## Ba₂HfSiO₆ in #225
G0W0@r2SCAN (with r2SCAN's spin-orbit coupling added) results
calculated minimum direct band gap (G0W0+SOC): 6.27 eV
calculated G₀W₀+SOC gap difference Eg(direct) − Eg(fundamental): 0.00 eV